Calculated properties

We ran DFT (r2SCAN) on MgBe2Se3 [Cc] and found that its vib. free energy (50 K) is 50 meV per atom, its vib. free energy (100 K) is 47 meV per atom, its vib. free energy (200 K) is 34 meV per atom, its vib. free energy (298 K) is 12 meV per atom, its vib. free energy (600 K) is -94 meV per atom and its vib. free energy (1000 K) is -293 meV per atom.

When orthorhombic Pt3Ge2(100) on a rhombohedral Sb(0001) substrate is calculated with r2SCAN+rVV10, the work per unit area to separate the interface into two free surfaces is 1.55 J m-2, the shortest interfacial contact distance is 2.56 Å and the contact potential V_c is 0.801 eV.

We ran r2SCAN+rVV10 shifted to the HSE06 gap on K2SeBr2Cl4 [I4/mmm] and found that its long-wavelength refractive index is 2.19, its high-frequency dielectric constant is 4.79, its index of refraction at 589 nm is 2.39, its static electronic birefringence is 0.203, its birefringence value (Δn) at λ = 589 nm is 0.331 and its direct-transition absorption onset at α = 1 × 10⁴ cm⁻¹ is 3.04 eV.

We ran r2SCAN with HSE06 band edges on F on S's site in MgS [F-43m] and found that its unpaired-electron count n_unp at a net charge of +1 is 0.00, its unpaired-electron count n_unp at a net charge of 0 is 1 and its unpaired-electron count n_unp at a net charge of -1 is 0.00.

When YHfNi2 [P4/mmm] is calculated with SOGGA (remark: without LO-TO splitting), the highest-frequency Γ mode without LO–TO splitting is 174 cm⁻¹.

When Al on Mg's site in Sr2MgBiSb [Cmc21] (in the growth that favours it most) is calculated with r2SCAN+rVV10 with HSE06 band edges, the defect formation enthalpy with the Fermi energy at midgap is 0.31 eV.

When Y5Ge3 [P63/mcm] is calculated with DFT (r2SCAN), the imaginary part of the interband dielectric function at 3 eV is 13 and the imaginary part of the interband dielectric function at 5 eV is 9.6.

We ran DFT (r2SCAN) on β-lithium phosphate [Pmn21] (at 600 K) and found that its lattice contribution to the thermal conductivity is 7.3 W m-1 K-1, its isotopically pure lattice thermal conductivity is 7.3 W m-1 K-1, its lattice thermal conductivity including grain-boundary scattering (100 nm grains) is 5.7 W m-1 K-1, its lattice contribution to the thermal diffusivity is 1.9 mm²/s, its isochoric heat capacity Cv is 3.76 MJ/(m³ K) and its C_v-weighted anharmonic phonon linewidth as % of frequency is 2.9.

We ran DFT (r2SCAN) on the 1s core orbital of oxygen in Ba4MnRuO8 [Cmmm] (reference: IrO2, in space group 136) and found that its initial-state BE shift is -1.83 eV.

We ran DFT (r2SCAN) on Ho4N2S3 [C2/m] (remark: 4f levels left out) and found that its E above hull is 0.0 meV per atom and its crystallographic density D_x is 6.97 g/cc.

We ran hybrid DFT (HSE06) on a F–F defect pair (F_O–F_O) in alpha-beryllium oxide (remark: F_O–F_O(-3) may not be converged) and found that its (-2/-3) CTL above the VBM is 8.54 eV and its (-2/-3) CTL below the CBM is 1.04 eV.

When Ni2RhIr2 [P-3m1] is calculated with DFT (r2SCAN), the magnitude of the Ni spin magnetic moment with spin-orbit coupling is 0.80 μ_B, the magnitude of the Rh spin magnetic moment with spin-orbit coupling is 0.20 μ_B and the net spin magnetic moment including spin–orbit interaction is 1.51 μB per formula unit.

When V2CSe [P63/mmc] is calculated with DFT (r2SCAN) (remark: The state that began with all its spins parallel has lost its moments, and lies 3.1 meV per spin above this order in r2SCAN, which is far less than parallel spins do in the model. So its spins don't follow the model, and none of these values can be relied on), the antiferromagnetic-to-paramagnetic transition temperature is 78 K, the molecular-field ordering temperature is 114 K, the paramagnetic Curie temperature θ_p is -114 K and the magnon band width is 173 meV.

We ran r2SCAN shifted to the HSE06 gap on AuAlS2 [R-3m] and found that its long-wavelength refractive index is 2.62, its high-frequency dielectric constant is 6.86, its index of refraction at 589 nm is 2.79, its static electronic birefringence is 0.287, its birefringence value (Δn) at λ = 589 nm is 0.272 and its direct-transition absorption onset at α = 1 × 10⁴ cm⁻¹ is 3.04 eV.

When a Fe dopant on a Zr site (Fe_Zr) in zirconium germanate [C2/c] (1 in 4) is calculated with PBEsol+DMFT, the largest persistent d-electron local moment in the paramagnet is 4.062 μ_B and the maximum equal-time d-shell moment is 4.164 μ_B.

We ran r2SCAN+rVV10 on Ru(0001) in contact with C-terminated WC(0001) (tungsten carbide structure) and found that its reversible work per unit area to separate the interface into two free surfaces is 6.41 J m-2, its metal–substrate work of adhesion W_a (not exceeding 2σ_metal) is 6.41 J m-2, its wetting angle θ is 12.6 degrees and its equilibrium interfacial distance d_0 is 1.48 Å.